Computed values

| formula | symmetry | observed | method | remark | result |
|---|---|---|---|---|---|
| ScW2C3 | R-3m | - | r²SCAN | - | bulk modulus B 308 GPa |
| Y$_3$Mg$_3$Pd$_2$Pt | No. 189 | - | r²SCAN | - | width of the photon-energy range with hyperbolic dispersion 0.00 eV; avg. Im ε$_{inter}$ for λ from 800 to 2500 nm 41 |
| Au/InAs(110) metal-semiconductor junction | - | Au on InAs: Schottky barrier for holes = 0.47 eV | r2SCAN with HSE06 band edges | this method failed a lab check: a barrier's change between two contacts on one III–V crystal; this method failed a lab check: a barrier's change between two nitrides or other such compounds on Si or Ge | n-SBH -0.257 eV; p-SBH 0.506 eV |
| Hf$_3$AsN | No. 63 | - | r²SCAN | - | average QTAIM charge of Hf 1.30 e; average QTAIM charge of As -1.91 e; average QTAIM charge of N -1.98 e |